When trigonal TaWSe2Te2 (space group P3m1) (+1% biaxial strain in the (0001) plane, other dimensions held) is calculated with DFT-r2SCAN, the density of electronic states g(E) within roughly 0.2 eV on either side of the Fermi level is 0.478 states/eV per atom.